Computed values

Within HSE06 hybrid DFT, O vacancy in Bi2GeO5 [Cmc21] (site 8b at 0.25 0.01 0.72) (remark: further charges may be stable) is found to have a charge-state transition level (+2/0) referenced to the VBM of 2.63 eV and a charge-state transition level (+2/0) under the CBM of 1.16 eV. FeCrO2Br2 [#25] was studied in r2SCAN+U+rVV10, where its Vzz(Fe) equals -3.12 ×10²¹ V/m², its asymmetry parameter η of the Fe EFG tensor equals 0.64, its Vzz(Cr) equals -4.07 ×10²¹ V/m², its asymmetry parameter η of the Cr EFG tensor equals 0.15, its magnitude of the Cr quadrupole coupling constant equals 14.8 MHz and its highest nuclear quadrupole resonance frequency of chromium equals 7.41 MHz. Ni9Zn2Ge [P4/mmm] was studied in r2SCAN meta-GGA, where its Vzz(Zn) equals 0.28 ×10²¹ V/m², its asymmetry parameter η of the Zn EFG tensor equals 0.00, its magnitude of the Zn quadrupole coupling constant equals 0.821 MHz, its highest nuclear quadrupole resonance frequency of zinc equals 0.246 MHz, its Vzz(Ge) equals -0.20 ×10²¹ V/m² and its asymmetry parameter η of the Ge EFG tensor equals 0.00. TiVCAs [#186] was studied in r2SCAN meta-GGA, where its bulk elastic modulus equals 197 GPa. Fe6GaAl5 [#65] was studied in r2SCAN meta-GGA, where its Vzz(Ga) equals -2.38 ×10²¹ V/m², its asymmetry parameter η of the Ga EFG tensor equals 0.27, its magnitude of the Ga quadrupole coupling constant equals 9.84 MHz and its highest nuclear quadrupole resonance frequency of gallium equals 4.98 MHz. Within r2SCAN+rVV10, SrCa4Se5 [#12] is found to have a highest phonon frequency ω_max of 260 1/cm, a highest zone-center longitudinal optical phonon frequency of 260 1/cm, an average phonon frequency ⟨ω⟩ of 147 1/cm, a θD (from mean phonon frequency) of 282 K, a widest phononic band gap of 0 1/cm and a zero-point vibrational energy of 27.4 meV atom⁻¹. Within r2SCAN with HSE06 band edges, substitutional O on the F site (OF) in strontium nitride fluoride (Sr2NF) [#227] (remark: further charges may be stable) is found to have a zero-phonon line energy E_ZPL for capture of an electron by the defect with charge 0 of 1.69 eV, a Franck-Condon shift dFC for capture of an electron by a center of charge 0 of 0.59 eV, a mean phonon energy of the q → q − 1 electron-capture transition with q = 0 of 40 meV, a Huang–Rhys factor S (lower bound, electron capture, q = 0) of 15.0, a classical barrier height Eb for radiationless electron capture at defect charge 0 of 0.50 eV and a photoluminescence peak energy for radiative recombination of a conduction-band electron with the defect in charge state 0 of 1.09 eV. Within r2SCAN+U shifted to the HSE06 gap, Mn3Cr2O8 [#12] is found to have an energy at which direct absorption first reaches 1 per micrometre of 3.00 eV, a theoretical absorption onset energy minus bandgap of 0.12 eV, an energy at which direct absorption first reaches 10 per micrometre of 3.35 eV, a direct absorption coefficient at 589 nm of 0.00 per μm and an ideal solar cell efficiency η (thickness L = 0.5 μm, direct absorption) of 4.4 %. Within r2SCAN meta-GGA, φ-AgIn2 is found to have an Ag phonon band center of 90 1/cm and an In phonon band center of 75 1/cm. Within r2SCAN meta-GGA, Ga3AlPAs3 [#25] (-3% biaxial strain in the (001) plane) is found to have a softest optical mode frequency at q = 0 (negative if unstable) of 70.68 1/cm, a mean high-frequency relative permittivity of 9.917 and a n∞ (orientational average) of 3.149. Within r2SCAN meta-GGA, CuPt-ordered GaAlAs2 [R3m] is found to have an average on-site force constant of Ga of 150 N/m, an average on-site force constant of Al of 163 N/m and an average on-site force constant of As of 179 N/m. Ti2AlSn [#119] was studied in DFT (PBEsol), where its softest optical mode frequency at q = 0 (negative if unstable) equals 146.0 1/cm, its phonon resistivity ρph perpendicular to c at T = 300 K equals 27.75 μΩ-cm, its phonon-limited electrical resistivity ρc at 300 K equals 29.08 μΩ-cm, its electron-phonon coupling constant λ equals 0.293 and its conduction-electron mean free path at 300 K equals 5.510 nm. The (001) surface of Ba2TiS4 [Pnma] (ending in Ba over 2 S, from the bulk band edges) was studied in r2SCAN+rVV10, where its surface ionization potential (IP) equals 4.85 eV. TlFe2Se2 [Cmcm] was studied in r2SCAN shifted to the HSE06 gap, where its theoretical absorption onset energy minus bandgap equals 0.04 eV, its energy at which direct absorption first reaches 10 per micrometre equals 1.33 eV, its direct absorption coefficient at 589 nm equals 19 per μm and its ideal solar cell efficiency η (thickness L = 0.5 μm, direct absorption) equals 30.2 %. Within DFT (PBEsol), RbKCaSnO4 [P2/m] (-3% biaxial strain in the (001) plane) is found to have an E_strain of 18.08 meV atom⁻¹ and an average in-plane normal stress (+ tensile, − compressive) of -6.675 GPa. RuAuSb6 [#12] was studied in r2SCAN+rVV10, where its intraband plasma frequency equals 2.20 eV, its rms Fermi velocity ⟨v_F²⟩^(1/2) equals 3.27 ×10⁵ m/s, its ρ·λ equals 36.2 ×10⁻¹⁶ Ω m², its plasma frequency along the direction where it is lowest equals 1.87 eV, its ωp,max equals 2.40 eV and its ρ0λ along the best axis equals 31.3 ×10⁻¹⁶ Ω m².